Calculated properties

Q: What does r2SCAN give for Sr₃Ta₂Si₂N₈ in Pca2₁, orthorhombic (temperature: 300)?
A: The τ_4ph⁻¹/τ_tot⁻¹ for heat-carrying modes (r2SCAN-BTE, T = 300 K) is 20.1 % and the mean free path above which phonons carry half of the heat at 300 K (Boltzmann transport, r²SCAN) is 13.6 nm.

Q: What does r2SCAN+rVV10 give for Sr₄Ca₂Cd₃Sb₆ in Pm, monoclinic (temperature: 300)?
A: The τ_4ph⁻¹/τ_tot⁻¹ for heat-carrying modes (r2SCAN-BTE, T = 300 K) is 7.3 % and the mean free path above which phonons carry half of the heat at 300 K (Boltzmann transport, r²SCAN) is 25.6 nm.

Q: What does r2SCAN give for Ho₂C₂Te in C2/c, monoclinic (temperature: 300, grain: 1)?
A: The τ_4ph⁻¹/τ_tot⁻¹ for heat-carrying modes (r2SCAN-BTE, T = 300 K) is 11.8 % and the mean free path above which phonons carry half of the heat at 300 K (Boltzmann transport, r²SCAN) is 10.7 nm.